DFT results

1. amorphous Co43Fe23Y23P11 alloy: r2SCAN meta-GGA (remark: a learned potential made the glass) volumetric mass density 6.553 g/cm3, formation energy relative to the pure elements -0.234 eV/atom
2. AgSn4(PO4)6 [P-1]: r2SCAN meta-GGA magnetisation μ0M 0.025 T
3. monoclinic ordered AuAlSe1.5Te0.5 [No. 5]: DFT (PBEsol) (remark: without LO-TO splitting) highest-frequency Γ mode without LO–TO splitting 358 1/cm
4. RuPtO4 [Cmmm], at 6 GPa: SevenNet-0 (machine-learned potential) softest optical mode frequency at q = 0 (negative if unstable) 83.26 1/cm